HSE06 predicts that Am2NpO6 in P-3m1 has a computed Eg of 0.00 eV. r2SCAN+rVV10 shifted to the HSE06 gap predicts that SnCa2GeSe4 in P2/m has a n(0) of 3.05, an electronic contribution to the dielectric constant of 9.32, a RI at 589 nm of 3.56, a long-wavelength refractive-index anisotropy of 0.067, a 589 nm birefringence of 0.221 and an E_onset (direct absorption, α = 1/μm) of 1.96 eV. MS-B86bl gives AlTi2NbB in P4/mmm an atomic volume of 15.8 A^3/atom. r2SCAN+rVV10 predicts that Sr4InN in Cmcm has an ωp of 1.78 eV, a root mean square (RMS) electron velocity on the Fermi surface of 2.80 ×10⁵ m/s, a resistivity–mean free path product (ρλ) of 49.9 ×10⁻¹⁶ Ω m², a lowest plasma frequency ωp of 0.84 eV, a plasma frequency along the direction where it is highest of 2.62 eV and a ρ0λ along the best axis of 26.4 ×10⁻¹⁶ Ω m². HSE06 gives O 1s in LN-type zinc metastannate a core-level-to-VBM binding energy difference of 526.72 eV. r2SCAN + SOC predicts that Rh2PbK2O6 in C2/m has a hole-band spin splitting of 0.00 meV, a VB spin-splitting coefficient α of 0.00 eV Å, a spin splitting of the conduction band of 0.00 meV and a coefficient α of the linear-in-k spin splitting in the conduction band of 0.00 eV Å. WC predicts that PtPd2MnO6 in Cmmm has a magnetic moment of 0.43 μB per atom. rev-vdW-DF2 gives SnGeSe3 in P-31m an enthalpy of formation of -0.30 eV/atom. r2SCAN gives Zn2Rh3Ta in Cmmm an average imaginary part of the interband relative permittivity (800–2500 nm) of 29. HSE06 + SOC predicts that Sn2BaS3 in P21/m has a ratio of electrical conductivity to relaxation time along the highest-conductivity axis at 900 K without doping of 0.00012 ×10¹⁸ per Ω m s, a σ2/τ (undoped, 900 K) of 4.8e-05 ×10¹⁸ per Ω m s and an undoped electrical conductivity over relaxation time along the third principal axis at 900 K of 3.1e-05 ×10¹⁸ per Ω m s. PBEsol gives Hg6S4SeTe in P3m1 (remark: without LO-TO splitting) an ω_max(Γ) of 271 cm-1. r2SCAN gives NbHf4N4 in I4/m a computed band gap with SOC of 0.00 eV. r2SCAN predicts that SnNiFe2 in P4/mmm (remark: without LO-TO splitting) has an ω_max(Γ) of 261 cm-1. r2SCAN gives crystalline Rh3Al on amorphous ZrO2 (remark: a learned potential made the glass) a work function of the metal surface exposed by separating the interface of 4.859 eV and a work of separation with slabs frozen at the interface geometry of 1.781 J/m^2. r2SCAN+rVV10 gives P-4m2 HgCdTe2 (001) [zincblende (100)] deposited on I4/mmm Ca4As2O (001) a work of separation (WoS) of 0.739 J/m^2, a minimum interfacial distance of 2.66 Å and an interface dipole potential step ΔV of 1.35 eV. revTPSS gives Sc2Te3 in P21/m a hole effective mass (harmonic mean over directions) of 0.225 mₑ.